Na$_2$YInO$_4$ [R$\bar{3}$m, No. 166] by the Bethe-Salpeter equation (on r2SCAN's bands) -> S$_1$ exciton binding energy (BSE) 0.483 eV, exciton singlet–triplet splitting 82.5 meV